First-principles data

Formula; Space group; Method; Result
CdV2O4; Fd-3m; r2SCAN; "volume of the conventional unit cell (Z = 8) 655.2 Å³; volume per atom 11.70 Å³"
B20 RuGe; P2₁3; LDA; "volume of the conventional unit cell 110.5 Å³; number of formula units Z 4"
trigonal Cd₃SSeTe; P3m1; PET-OMat-S+D3(BJ) (machine-learned potential); "volume of the conventional unit cell 176.3 Å³; number of formula units Z 1"
monoclinic Sr₂PtRuO₆; C2/m; r2SCAN; "volume of the conventional unit cell 270.8 Å³; number of atoms in the cell 20"
tetragonal PdZnIn₄; P4/mmm; r2SCAN; volume of the conventional unit cell (Z = 1) 134.7 Å³
monoclinic Sc₂Ni₂Si; C2/c; MACE-MPA-0 (machine-learned potential); "volume of the conventional unit cell 307.5 Å³; number of atoms in the cell 20"
monoclinic NbVO₄; P2₁/c; r²SCAN+U; "volume of the conventional unit cell 259.9 Å³; number of atoms in the cell 24"
orthorhombic CsPrZnTe₃; Cmcm; r²SCAN+rVV10; "volume of the conventional unit cell (24 atoms) 900.2 Å³; volume per atom 37.51 Å³"
tetragonal Cd₂SnSiSb₄; I4̄2m; HSE06; "volume of the conventional unit cell 520.0 Å³; number of formula units Z 2; volume per atom 32.50 Å³"
monoclinic Ti₂Cu₃P₄; Pm; r2SCAN; "volume of the conventional unit cell (9 atoms) 136.7 Å³; volume per atom 15.19 Å³"
monoclinic GeS₃; C2; r²SCAN+rVV10; "volume of the conventional unit cell 1942 Å³; number of atoms in the cell 80"
tetragonal Ti₂Ni; I4/mmm; r2SCAN; "volume of the conventional unit cell 86.65 Å³; number of atoms in the cell 6"